{"formula": "WSe3", "sg": "P4/ncc", "xc": "PBE0", "calculated E_g [eV]": 1.8}